We ran r2SCAN+D3(BJ) on a sheet of GaSe2 (P-1) (2 layers) and found that its valence band maximum below the vacuum level is 4.91 eV.

We ran r²SCAN on the (100) Pb4Zr3TiO12 surface (No. 107) (outermost layer a half-occupied layer of Pb4O4, subsurface Zr3TiO8, from the bulk band edges) and found that its valence band maximum below the vacuum level is 5.63 eV.

We ran HSE06 on the (010) surface of Na2Cu2CrTe4 (C2/m) (5.9 Å film) and found that its valence band maximum below the vacuum level is 4.88 eV.

We ran r²SCAN on the (110) SnP4O11 surface (No. 64) (outermost layer O (out of PO2), subsurface PO (out of PO2) and PO2, from the bulk band edges) and found that its valence band maximum below the vacuum level is 7.94 eV.

When the (31-1) Mg2Ti3O8 surface (No. 12) (outermost layer O, subsurface O and TiO, from the bulk band edges) is calculated with HSE06, the valence band maximum below the vacuum level is 8.00 eV.

We ran r²SCAN on the (001) Cu2CdSiSe3S surface (No. 8) (outermost layer a half-occupied layer of Cu, subsurface Se, from the bulk band edges) and found that its valence band maximum below the vacuum level is 4.94 eV.

We ran HSE12 on the (100) In2STe2 surface (No. 44) (6.5 Å thick film) and found that its valence band maximum below the vacuum level is 6.36 eV.

When the (100) surface of NbSi15B8P8 (C2) is calculated with r²SCAN, the valence band maximum below the vacuum level is 4.88 eV.

When the (100) VP2O7 surface (No. 43) (outermost layer O, subsurface P, from the bulk band edges) is calculated with HSE06, the valence band maximum below the vacuum level is 9.27 eV.

When the (010) Hg2BeTe3 surface (No. 36) (outermost layer Te, subsurface Be, from the bulk band edges) is calculated with r2SCAN+rVV10, the valence band maximum below the vacuum level is 5.15 eV.

We ran r²SCAN on the (0001) surface of ZnIrF6 (R-3) (ending in 3 F over Ir, from the bulk band edges) and found that its valence band maximum below the vacuum level is 8.45 eV.

We ran HSE06 on the (110) BiVSbO6 surface (No. 15) (outermost layer Bi2O4, subsurface VSb, from the bulk band edges) and found that its valence band maximum below the vacuum level is 5.73 eV.

We ran r2SCAN+D3(BJ) on a 2D sheet of VSe2H (No. 160) (1 layer thick) and found that its valence band maximum below the vacuum level is 6.09 eV.

When the (3-2-12) Sr6YGa(BO3)6 surface (No. 148) (outermost layer O, subsurface O and 2 O, from the bulk band edges) is calculated with r²SCAN, the valence band maximum below the vacuum level is 6.45 eV.

When the (100) ordered Mg0.2Cd0.8Te surface (No. 119) (outermost layer MgCd4Te5, subsurface MgCd4Te5, from the bulk band edges) is calculated with r2SCAN+rVV10, the valence band maximum below the vacuum level is 5.63 eV.

We ran HSE06 on the (100) double perovskite NaBa2ReO6 surface (outermost layer O, subsurface 2 Ba, from the bulk band edges) and found that its valence band maximum below the vacuum level is 5.75 eV.